At the PET-OMat-S+D3(BJ) (machine-learned potential) level, Al3Ga3P4N2 in #156 (-3.6% biaxial strain in the (11-20) plane) shows a strain energy of 30.32 meV atom⁻¹ and an avg. in-plane stress (+ = tension) of -8.178 GPa.